Ti4Ru (R-3m) was studied in r²SCAN, where its EFG V$_{zz}$ (Ru) equals 2.33 ×10²¹ V/m², its EFG asymmetry (Ru) equals 0.00, its unsigned quadrupole coupling constant (QCC) of Ru equals 25.9 MHz and its highest ν$_{NQR}$(Ru) equals 7.78 MHz.